Task: estimate the r2SCAN meta-GGA result for monoclinic RbTc(PO$_{4}$)$_{2}$ in C2/m, monoclinic.
Answer: hull distance 28 meV atom⁻¹, atomization energy per atom 5.19 eV atom⁻¹, total DOS at the Fermi energy 0.20 per eV per atom, band value of the electronic specific heat coefficient 5.6 mJ/(mol K²) and density 3.47 g/cc

Task: estimate the PBEsol+DMFT result for orthorhombic Hf$_{4}$Ru$_{3}$Co in Pmmm, orthorhombic (-1% (001) biaxial strain).
Answer: linear specific heat coefficient γ 17.256 mJ/(mol K²)

Task: estimate the r2SCAN meta-GGA result for SrPd3O6 in Cmmm.
Answer: phonon entropy at 50 K 10 J/(mol K), phonon entropy at 100 K 41 J/(mol K), phonon entropy at 200 K 115 J/(mol K), phonon entropy at 298 K 182 J/(mol K), phonon entropy at 600 K 331 J/(mol K) and phonon entropy at 1000 K 453 J/(mol K)

Q: What does r2SCAN meta-GGA give for tetragonal ordered Mg$_{0.2}$Cd$_{0.8}$O in I$\bar{4}$, tetragonal?
A: The isochoric molar heat capacity at 50 K is 11.8 J/(mol K), the isochoric molar heat capacity at 100 K is 20.6 J/(mol K), the isochoric molar heat capacity at 200 K is 34.4 J/(mol K), the isochoric molar heat capacity at 298 K is 41.2 J/(mol K), the isochoric molar heat capacity at 600 K is 47.4 J/(mol K) and the isochoric molar heat capacity at 1000 K is 49.0 J/(mol K).